With phonons at Γ and the response to a field (r2SCAN+rVV10), we obtain for trigonal ZrSe2 (P-3m1, trigonal) (temperature: 300, bands: hse06, carriers: electrons, doping: 19) a relative permittivity εr (static, AMSET input) of 40.2 and an effective energy of the polar optical phonons of 30 meV.

Calculations on hexagonal K3As (P6_3/mmc, hexagonal) with phonons at Γ and the response to a field (r2SCAN+rVV10) yield a relative permittivity εr (static, AMSET input) of 11.8 and an effective energy of the polar optical phonons of 15 meV.

With phonons at Γ and the response to a field (r2SCAN+U+rVV10), we obtain for monoclinic PbCuAsO4 (P2/c, monoclinic) (temperature: 600, bands: hse06, carriers: electrons, doping: 19) a relative permittivity εr (static, AMSET input) of 11.1 and an effective energy of the polar optical phonons of 33 meV.

Calculations on monoclinic SiTeS (P2_1/c, monoclinic) with phonons at Γ and the response to a field (r2SCAN+rVV10) yield a relative permittivity εr (static, AMSET input) of 7.0 and an effective energy of the polar optical phonons of 45 meV.